Computed values

[SCAN] tetragonal CaMg2Ni2 (space group I4/mmm): volume of the conventional unit cell (Z = 2) = 185.9 Å³
[PBEsol] Cs3BiSbI9 (space group P3m1): volume of the unit cell = 641.1 Å³, number of formula units Z = 1, volume per atom = 45.80 Å³
[HSE06] monoclinic Lu2NbO5F (space group P2/c): volume of the unit cell (Z = 2) = 223.6 Å³
[r²SCAN+rVV10] β-sodium azide: cell volume V (hexagonal axes) = 167.6 Å³, number of formula units Z = 3